Formula	Space group	Method	Result
CoRh2Y6	P2_1/c	DFT-r2SCAN	convex hull distance ΔE_hull 63 meV atom⁻¹; atomization energy per atom 4.90 eV/atom; density of states at the Fermi level 0.78 per eV per atom; γ_bare 16.65 mJ/(mol K²); calculated density 5.80 g/cm^3
HfIn5Zr6	P2/m	DFT-r2SCAN	convex hull distance ΔE_hull 33 meV atom⁻¹; atomization energy per atom 4.72 eV/atom; density of states at the Fermi level 0.80 per eV per atom; γ_bare 22.7 mJ/(mol K²); calculated density 8.13 g/cm^3; SOC-corrected formation energy -0.352 eV/atom
CuRhSr6	P-31c	DFT-r2SCAN	convex hull distance ΔE_hull 46 meV atom⁻¹; atomization energy per atom 2.61 eV/atom; density of states at the Fermi level 0.70 per eV per atom; γ_bare 13.28 mJ/(mol K²); calculated density 3.36 g/cm^3
ordered Mg0.5Zn1.5Hf	P4/mmm	DFT-r2SCAN	convex hull distance ΔE_hull 57 meV atom⁻¹; atomization energy per atom 3.31 eV/atom; density of states at the Fermi level 0.65 per eV per atom; γ_bare 4.62 mJ/(mol K²); calculated density 9.14 g/cm^3; SOC-corrected formation energy -0.168 eV/atom
As2Si2TiV	P4mm	DFT-r2SCAN	convex hull distance ΔE_hull 59 meV atom⁻¹; atomization energy per atom 4.62 eV/atom; density of states at the Fermi level 0.38 per eV per atom; γ_bare 5.34 mJ/(mol K²); calculated density 5.64 g/cm^3
CaNi8Y3	R3m	DFT-r2SCAN	convex hull distance ΔE_hull 18 meV atom⁻¹; atomization energy per atom 4.61 eV/atom; density of states at the Fermi level 0.65 per eV per atom; γ_bare 18.5 mJ/(mol K²); calculated density 7.15 g/cm^3
YPdAgIn	F-43m	DFT-r2SCAN	convex hull distance ΔE_hull 60 meV atom⁻¹; atomization energy per atom 3.99 eV/atom; density of states at the Fermi level 0.53 per eV per atom; γ_bare 4.96 mJ/(mol K²); calculated density 8.62 g/cm^3
Co3Fe2Pt3	Pmmm	DFT-r2SCAN	convex hull distance ΔE_hull 34 meV atom⁻¹; atomization energy per atom 5.29 eV/atom; density of states at the Fermi level 0.47 per eV per atom; γ_bare 8.80 mJ/(mol K²); calculated density 13.87 g/cm^3; SOC-corrected formation energy -0.207 eV/atom